First-principles data

Ga4AgPdSc2 (space group Amm2) by r2SCAN → volume 17.2 Å³ per atom
PbNiHf (space group F-43m) by r2SCAN → volume 19.5 Å³ per atom